Simulation summary

r²SCAN+rVV10, harmonic, at constant volume predicts that AlLa3O (Pm-3m) has a harmonic heat capacity at 298 K by r2SCAN of 116.5 J/(mol K). r²SCAN+rVV10, harmonic, at constant volume gives GaNi3Te2 (P6_3/mmc) a harmonic heat capacity at 298 K by r2SCAN of 141.0 J/(mol K). r²SCAN+rVV10, harmonic, at constant volume gives La3PI3 (I4_132) a harmonic heat capacity at 298 K by r2SCAN of 168.7 J/(mol K). r²SCAN, harmonic, at constant volume predicts that Al2Cu2TeSe3 (C2) has a harmonic heat capacity at 298 K by r2SCAN of 184.8 J/(mol K). r²SCAN+rVV10, harmonic, at constant volume predicts that ordered HgTe0.25S0.75 (Pmn2_1) has a harmonic heat capacity at 298 K by r2SCAN of 47.6 J/(mol K). r²SCAN, harmonic, at constant volume gives TaYB4 (P6/mmm) a harmonic heat capacity at 298 K by r2SCAN of 97.8 J/(mol K). r²SCAN, harmonic, at constant volume gives Al6Au2Pt (Immm) a harmonic heat capacity at 298 K by r2SCAN of 204.3 J/(mol K). r²SCAN, harmonic, at constant volume gives CsSi2O4(OH) (C2/m) a harmonic heat capacity at 298 K by r2SCAN of 136.8 J/(mol K).